Computed values

CaNiRuGe₂ (#119) / r²SCAN / bulk modulus B: 107 GPa
NbMnCoGa (I-4m2) / r²SCAN / bulk modulus B: 147 GPa
TiNiPtGa (#119) / r²SCAN / bulk modulus B: 192 GPa
CaPr₃Ni₄ (#187) / r²SCAN / bulk modulus B: 43 GPa
Y₄SnGe₂ (#122) / r²SCAN / bulk modulus B: 68 GPa
SrGe2S5 (Fd-3m) / r2SCAN+rVV10 / bulk modulus B: 38 GPa
C16H30N4O2S2 (P-1) / r2SCAN+rVV10 / bulk modulus B: 14 GPa
Cs₃PO₃S (#11) / r²SCAN / bulk modulus B: 26 GPa